Simulation summary

| Crystal | Symmetry | Theory | Result |
|---|---|---|---|
| rhombohedral AlSiP | R3m, No. 160 | GGA-PBEsol | unit-cell volume (hexagonal axes) 366.8 Å³; number of atoms in the cell 18; volume per atom 20.38 Å³ |
| tetragonal Al2Ga2NAs3 | P-4m2, No. 115 | PET-OMAD-S (machine-learned potential) | cell volume V 150.3 Å³; number of atoms in the cell 8 |
| monoclinic Sn2Ge3Se2Te3 | C2/m, No. 12 | PET-OMAD-S (machine-learned potential) | cell volume V 519.1 Å³; number of atoms in the cell 20 |
| PbBrI | P3m1 | LDA | unit cell volume 107.2 Å³; number of formula units Z 1; volume per atom 35.73 Å³ |
| cubic UCrSrCsO6 | F-43m, No. 216 | r²SCAN | cell volume 562.4 Å³; number of formula units Z 4 |
| ZrSe2 | P21/c | GFN1-xTB (tight binding) | volume of the conventional unit cell (Z = 4) 279.2 Å³; volume per atom 23.27 Å³ |
| monoclinic SrBaPH | P21/c, No. 14 | r2SCAN+rVV10 | unit cell volume (16 atoms) 431.4 Å³ |
| cubic Zn7Mo | Fm-3m, No. 225 | r²SCAN | unit cell volume (Z = 4) 457.3 Å³; volume per atom 14.29 Å³ |
| InAgO | Cmme | GGA-PBEsol | unit cell volume (Z = 4) 215.0 Å³ |
| tetragonal WTiNiO6 | P42nm, No. 102 | r2SCAN+U | unit-cell volume (Z = 2) 192.2 Å³; volume per atom 10.68 Å³ |
| tetragonal Pb2AlLiO6 | P4/mmm, No. 123 | r²SCAN | unit cell volume 142.2 Å³; number of formula units Z 1 |
| orthorhombic MoScCaO4 | Imma, No. 74 | r2SCAN+U | unit cell volume 376.9 Å³; number of formula units Z 4 |
| cubic SrBa3Li4F12 | Im-3m, No. 229 | GGA-PBEsol | unit cell volume 482.4 Å³; number of formula units Z 2; volume per atom 12.06 Å³ |
| orthorhombic BiAg3O4 | Amm2, No. 38 | GGA-PBEsol | cell volume 238.0 Å³; number of atoms in the cell 16 |
| BiInSb2S6 | R3m | LDA | unit-cell volume (hexagonal axes) 686.0 Å³; number of formula units Z 3 |
| orthorhombic TaLiO3 | Pnna, No. 52 | r²SCAN | volume of the unit cell (Z = 4) 221.4 Å³ |
| V2B3 | Cmcm | r²SCAN | unit-cell volume (20 atoms) 164.9 Å³; volume per atom 8.245 Å³ |
| monoclinic Bi2O3 | C2, No. 5 | GGA-PBE | volume of the unit cell 159.4 Å³; number of formula units Z 2 |
| tetragonal In4Co12C3 | P4/mmm, No. 123 | r²SCAN | volume of the unit cell (Z = 1) 220.6 Å³ |
| monoclinic Pd2Ba2SeS3 | Pm, No. 6 | GGA-PBEsol | volume of the unit cell 203.0 Å³; number of formula units Z 1 |
| α-Ti | P63/mmc, No. 194 | SevenNet-l3i5 (machine-learned potential) | cell volume (2 atoms) 34.73 Å³; volume per atom 17.37 Å³ |
| tetragonal GaZn2AgS4 | I-4, No. 82 | r²SCAN | cell volume V 327.8 Å³; number of formula units Z 2 |
| orthorhombic RaICl | Pnma, No. 62 | r2SCAN+rVV10 | unit cell volume (Z = 4) 440.2 Å³ |
| orthorhombic TiLiRb2F6 | Immm, No. 71 | r2SCAN+U | unit cell volume 281.0 Å³; number of atoms in the cell 20 |
| AlB2-type ZrB2 | - | PET-OMAD-S (machine-learned potential) | unit cell volume 30.23 Å³; number of atoms in the cell 3 |
| monoclinic MgSnPbTe3 | C2, No. 5 | HSE | conventional cell volume (Z = 2) 373.2 Å³ |
| Hf3Zr3GaBi2 | P-62m | AM05 | volume of the conventional unit cell 195.3 Å³; number of formula units Z 1; volume per atom 21.70 Å³ |
| hexagonal GaTi4O2S | P-6m2, No. 187 | LDA | unit-cell volume 94.59 Å³; number of atoms in the cell 8; volume per atom 11.82 Å³ |
| triclinic ZnAg2GeTe2Se2 | P1, No. 1 | r²SCAN | cell volume V 220.5 Å³; number of atoms in the cell 8 |
| tetragonal CuBiOSe | P4/nmm, No. 129 | r²SCAN | volume of the unit cell 138.6 Å³; number of formula units Z 2 |
| Ba3FeGe5O14 | C2 | r2SCAN+U | unit cell volume 672.5 Å³; number of formula units Z 2; volume per atom 14.62 Å³ |
| hexagonal AlAu2Zn | P63/mmc, No. 194 | HSE | unit cell volume (Z = 2) 137.8 Å³ |